Simulation summary

Formula	Space group	System	Theory	Result	experiment
HfAuAl	F-43m	-	PBEsol, at 300 K with vibrations	finite-temperature volume V at room temperature (DFT-PBEsol, vibrations included) 20.21 A^3/atom	-
KTlCu2S2	P4/nmm	-	r²SCAN	calculated density 5.71 g/cm³; formation energy with respect to competing phases 89 meV per atom; cohesive energy per atom 3.31 eV atom⁻¹; electronic density of states at the Fermi level N(EF) 0.19 per eV per atom	-
AlB2-type titanium diboride	No. 191	-	r²SCAN	basal-plane resistivity due to electron-phonon scattering at room temperature 6.396 μΩ·cm; 300 K lattice-scattering resistivity along c 8.079 μΩ·cm; electron-phonon coupling parameter 0.126; mean free path of electrons at room temperature 37.44 nm	resistivity 9 μΩ cm (298 K), resistivity 6.5 μΩ cm (single crystal, along c, 293 K)
hafnium titanate	No. 119	-1% equibiaxial strain in (100)	GGA-PBE	theoretical band-gap energy 2.2 eV	HfTiO4 (orthorhombic, Pbcn): optical gap 3.42 eV (film, as deposited, indirect allowed transition, XPS Hf:Ti 0.48:0.52, optical absorption)
TlVCl₃	No. 194	-	r²SCAN	maximum local magnetic moment 2.37 μB; volume magnetization μ0M 0.00 T; min(E_non-FM) − EFM -153 meV per magnetic atom	-
K₂HgCoO₄	No. 5	-	r2SCAN+U	V/N 17 A^3/atom	-
MgZnO2	P3m1	+3% uniaxial strain along [0001]	rigid-ion Morse (force field)	V/N 12 A^3/atom	-
RuCoNiAl₃	No. 99	-	SevenNet-0 (machine-learned potential)	softest optical mode frequency at q = 0 (negative if unstable) 101.6 1/cm	-
KSrCd₄	No. 44	-	r²SCAN	calculated density 5.35 g/cm³; formation energy with respect to competing phases 20 meV per atom; cohesive energy per atom 1.37 eV atom⁻¹; electronic density of states at the Fermi level N(EF) 0.67 per eV per atom	-
Ga2BAs2Sb	I-4m2	-	PET-OMAD-S (machine-learned potential)	bulk modulus 74 GPa	-
Ni₂(PO₄)Cl	No. 141	-	r2SCAN+U	V/N 12 A^3/atom	-
Mn2TiVO6	P1	-	r2SCAN+U	magnetic moment per atom 0.1 Bohr magnetons per atom	-